DFT results

Sr₂NiO₄ (I4/mmm); r²SCAN (remark: other calculations of this phase find no net moment); magnetic moment per formula unit: 0.63 μB
CrPa₈S₁₇ (C2/m); r²SCAN; total spin moment: 12.00 μB/formula unit
Rb₂RuF₆ (P3̄m1); LDA (remark: other calculations of this phase find no net moment); total magnetic moment per formula unit: 2.00 μB
CrVMo₂O₆ (R3); r2SCAN+U+rVV10 (remark: the magnetic order is undecided); total magnetization per formula unit: 0.00 μB
NiIr₂Zn₅ (I4/mmm); r²SCAN; magnetic moment: 0.23 μB per formula unit
MgFe₂Mo₂O₈Cl₂ (C2/m); r²SCAN; magnetic moment: 0.00 μB/formula unit
SrFe2Se4 (I4/m); GGA-PBEsol (remark: other calculations of this phase find no net moment); net magnetic moment: 0.85 μB per formula unit
Sc₃AlSi₂ (Immm); r2SCAN+rVV10; magnetic moment: 0.00 μB per formula unit
RhCo₆Pt (P6̄m2); LAK; net moment per formula unit: 12.60 μB
Mo₃PdSe₈ (R3̄); AM05 (remark: another spin order may be lower); net magnetic moment: 3.71 μB per formula unit
Ba₃CaN₂F₂ (Cm); r²SCAN; net moment: 0.00 μB/formula unit
Sr₂CoZnO₂Se₂ (P3m1); HSE (remark: other calculations of this phase find no net moment); net magnetic moment: 3.00 μB per formula unit
PdCu₃Be₄ (I4/mmm); revTPSS; total spin moment per formula unit: 0.00 μB
MnTi6TeO16 (Cmmm); r2SCAN+U; magnetic moment: 0.00 μB per formula unit
Hf₄Ta₂TlB₈Bi (Imm2); r²SCAN; total magnetic moment per formula unit: 0.00 μB
NaBaF3 (Pm-3m); r²SCAN; magnetic moment: 0.00 μB per formula unit
L12 PtNi3 (Pm-3m); PW91; magnetic moment: 2.24 μB per formula unit
La₂Mo₂O₇ (Fd3̄m); r²SCAN; total magnetic moment: 4.00 μB per formula unit
Ta₂Mo₁₆H₃Te₂₄ (P1̄); r²SCAN; magnetic moment: 0.00 μB/formula unit
BaTeS3 (Pnma); r²SCAN; magnetic moment per formula unit: 0.00 μB
Hf₁₀Nb₆C₁₅ (Im3̄m); r²SCAN; magnetic moment: 0.00 μB/formula unit
Ti5FeZn4 (P4/mmm); GGA-PBEsol; net magnetic moment: 0.17 μB per formula unit
RbCrV₂O₇ (P2/c); r2SCAN+rVV10 (remark: the magnetic order is undecided); magnetic moment: 3.00 μB/formula unit
Hf₄C₂Se (R3̄m); r²SCAN; magnetic moment: 0.32 μB per formula unit